Crystal	Space group	Functional	Remark	Result
ordered TaGe0.5Si1.5	C2	DFT (r2SCAN)	-	unit cell volume (12 atoms) 179.8 Å³; volume per atom 14.98 Å³
CdCsF6Li	P312	hybrid DFT (HSE06)	-	unit cell volume (Z = 1) 168.1 Å³; volume per atom 18.68 Å³
HfInTi2	Pmmm	PET-MAD-S 1.6 (machine-learned potential)	-	unit cell volume 77.99 Å³; number of formula units Z 1
HfN4Nb2Zr	P-6m2	DFT-PBEsol	-	unit cell volume 87.80 Å³; number of formula units Z 1
CsCuLa2Se4	Cmcm	DFT (r2SCAN)	-	unit cell volume 971.8 Å³; number of formula units Z 4
honeycomb sodium iridate	-	BLYP	-	unit cell volume 289.9 Å³; number of atoms in the cell 24
Cs2AgSbCl6 double perovskite	Fm-3m	r2SCAN+rVV10	-	unit cell volume (40 atoms) 1196 Å³
NbFeIr6	P-6m2	GAM	not the ground state	unit cell volume 116.1 Å³; number of atoms in the cell 8